{"compound": "Al3SbTe2", "space_group": "C2/m", "method": "BEEF-vdW", "cell volume V [Å³]": 299.8, "number of atoms in the cell": 12, "volume per atom [Å³]": 24.98}
{"compound": "SrBa3S4", "space_group": "P4/mmm", "method": "DFT-PBEsol", "cell volume V [Å³]": 244.6, "number of formula units Z": 1}
{"compound": "Hf5TiSn2", "space_group": "I4/mmm", "method": "PET-OMat-S (machine-learned potential)", "cell volume V [Å³]": 339.2, "number of formula units Z": 2}
{"compound": "β-Zn2V2O7", "method": "DFT (LDA)", "cell volume V (22 atoms) [Å³]": 255.7, "volume per atom [Å³]": 11.62}